LiSr$_{15}$Cu$_{8}$Ir$_{8}$O$_{48}$ (P1)
functional: r2SCAN+U
unit-cell volume (80 atoms): 980.0 Å³
volume per atom: 12.25 Å³

LaICl2 (P21/m)
functional: r2SCAN+rVV10
unit cell volume: 236.2 Å³
number of formula units Z: 2
volume per atom: 29.52 Å³

TiSnS2Se2 (C2/m)
functional: PBE+D3(BJ)
unit cell volume: 266.0 Å³
number of formula units Z: 2

Ti$_{3}$Al$_{5}$ (Cmmm)
functional: MS2
unit-cell volume: 253.2 Å³
number of formula units Z: 2

Cd2PbS2Te (P3m1)
functional: PBEsol
unit cell volume (Z = 1): 186.0 Å³
volume per atom: 31.00 Å³

ClF·HF (P21)
functional: rev-vdW-DF2
unit cell volume (Z = 2): 116.6 Å³
volume per atom: 14.57 Å³

Zr$_{24}$W$_{7}$N$_{48}$Se (Cm)
functional: r2SCAN
volume of the conventional unit cell: 1994 Å³
number of atoms in the cell: 160

HgB$_{2}$Se$_{2}$ (R-3m)
functional: HSE06+D3
volume of the unit cell (hexagonal axes, Z = 3): 269.4 Å³

Co$_{3}$Rh$_{4}$Pt (P4/mmm)
functional: r2SCAN
volume of the conventional unit cell (Z = 1): 105.3 Å³
volume per atom: 13.16 Å³

CaLa$_{2}$O$_{4}$ (Fd-3m)
functional: r2SCAN
volume of the unit cell: 1043 Å³
number of formula units Z: 8

YScGaN3 (I4mm)
functional: MACE-MPA-0 (machine-learned potential)
unit-cell volume (12 atoms): 153.2 Å³

InYSe$_{2}$ (C2/c)
functional: MACE-MPA-0 (machine-learned potential)
cell volume: 424.6 Å³
number of atoms in the cell: 16

WCrB (Pnma)
functional: r2SCAN+rVV10
unit cell volume: 127.4 Å³
number of atoms in the cell: 12
volume per atom: 10.61 Å³

Ca$_{2}$Bi (I4/mmm)
functional: r2SCAN
unit cell volume (12 atoms): 397.2 Å³

NaSiO (P-3m1)
functional: rev-vdW-DF2
volume of the unit cell (Z = 2): 93.78 Å³

CuAlSeS (Cm)
functional: r2SCAN+SOC
volume of the unit cell (Z = 6): 482.5 Å³

ZnCdSn$_{2}$O$_{6}$ (R3)
functional: LDA
volume of the unit cell (hexagonal axes): 355.0 Å³
number of atoms in the cell: 30

NaCa2NTe (C2/m)
functional: PET-OMAD-S+D3(BJ) (machine-learned potential)
unit-cell volume: 206.0 Å³
number of formula units Z: 2

zinc metagermanate (ZnGeO$_{3}$) (Pnma)
functional: SevenNet-l3i5+D3(BJ) (machine-learned potential)
conventional cell volume (Z = 4): 190.6 Å³

MgGe$_{2}$ZnO$_{4}$ (P3m1)
functional: PBEsol
volume of the conventional unit cell (8 atoms): 111.3 Å³
volume per atom: 13.92 Å³

Ge (P43212)
functional: r2SCAN
unit-cell volume (12 atoms): 251.2 Å³

ZrMoSi (Pnma)
functional: r2SCAN+rVV10
conventional cell volume: 201.0 Å³
number of atoms in the cell: 12

wurtzite aluminium arsenide
functional: PBE
volume of the unit cell (4 atoms): 94.17 Å³
volume per atom: 23.54 Å³

Nd$_{2}$NiRu (P2$_{1}$/m)
functional: r2SCAN
cell volume V: 179.8 Å³
number of formula units Z: 2
volume per atom: 22.48 Å³